HSE gives Cl on the O site paired with Zn on the Ga site in β-Ga₂O₃ a trap level Et − Ev (2+/1+) of 0.32 eV, a trap depth Ec − Et (2+/1+) of 3.87 eV, a trap level Et − Ev (1+/0) of 0.52 eV and a trap depth Ec − Et (1+/0) of 3.66 eV.

HSE predicts that S on Hg's site in HgCd2S3 (Cmc21) has a trap level Et − Ev (2+/1+) of 0.06 eV, a trap depth Ec − Et (2+/1+) of 1.56 eV, a trap level Et − Ev (1+/0) of 0.77 eV, a trap depth Ec − Et (1+/0) of 0.84 eV, a trap level Et − Ev (0/1−) of 1.56 eV and a trap depth Ec − Et (0/1−) of 0.05 eV.

HSE gives a vacant Ba site in BaS₂O₇ (P1̄) (remark: further charges may be stable; From another starting structure this defect rearranged the whole cell, so a lower form exists, its energies are upper limits, and its levels may be wrong) a trap level Et − Ev (1−/2−) of 1.60 eV and a trap depth Ec − Et (1−/2−) of 5.42 eV.

r²SCAN+rVV10 with HSE06 band edges gives N on Te's site in Zn4TeSe3 (R3m) a trap level Et − Ev (0/1−) of 0.08 eV and a trap depth Ec − Et (0/1−) of 1.44 eV.

HSE predicts that Sc on Hf's site next to Si on Hf's site in HfO2 (Pca21) (remark: the host may rearrange around Sc_Hf–Si_Hf(+1)) has a trap level Et − Ev (1+/0) of 0.59 eV and a trap depth Ec − Et (1+/0) of 5.49 eV.

DD-RSH-CAM predicts that N on Se's site in AgGa2AsSe2 (I-4m2) has a trap level Et − Ev (0/1−) of 0.38 eV and a trap depth Ec − Et (0/1−) of 0.81 eV.

DD-RSH-CAM gives P vacancy in ZnSiAsP (I212121) a trap level Et − Ev (1+/0) of 0.72 eV, a trap depth Ec − Et (1+/0) of 1.13 eV, a trap level Et − Ev (0/1−) of 0.92 eV and a trap depth Ec − Et (0/1−) of 0.94 eV.

r²SCAN gives B on the Si site paired with B on the Si site in HfSiO₄ (I4₁/amd) (remark: the host may rearrange around B_Si–B_Si(+1); a lower state of B_Si–B_Si(+1) may be missing) a trap level Et − Ev (1+/2−) of 0.74 eV.

PBE0 gives Sn on Ga's site next to interstitial F in InGaZnO4 (P2/m) (an ordered alloy) a trap level Et − Ev (1+/0) of 0.98 eV.

DD-RSH-CAM gives Li on Ca's site in Sr3CaO4 (Cmmm) a trap level Et − Ev (0/1−) of 1.91 eV and a trap depth Ec − Et (0/1−) of 4.52 eV.

r²SCAN predicts that interstitial H paired with interstitial H in C-type Sc₂O₃ has a trap level Et − Ev (2+/0) of 2.59 eV and a trap level Et − Ev (0/2−) of 3.30 eV.

HSE gives Cl on the O site in Bi₂SiO₅ (Cmc2₁) (Wyckoff position 8b at (0.25, 0.49, 0.22)) (remark: further charges may be stable) a trap level Et − Ev (1+/0) of 4.02 eV and a trap depth Ec − Et (1+/0) of 0.00 eV.